Simulation summary

When Co6AgAl2 intermetallic in Fmmm is calculated with r2SCAN (remark: another spin order may be lower), the total magnetic moment is 9.32 μB per formula unit.